compound & space group & method & result \\
\hline
ClK$_2$LaS$_4$ & I$\bar{4}$2d & PBEsol, harmonic & zero-point vibrational energy calculated with PBEsol 30.3 meV atom⁻¹; PBEsol vibrational entropy S$_{vib}$ at 298 K 293.6 J/(mol K); isochoric heat capacity at T = 298 K from harmonic lattice dynamics (DFT-PBEsol) 186.4 J/(mol K) \\
Na$_3$VO$_4$·3H$_2$O & R3 & PBEsol, harmonic & zero-point vibrational energy calculated with PBEsol 147.4 meV atom⁻¹; PBEsol vibrational entropy S$_{vib}$ at 298 K 272 J/(mol K) \\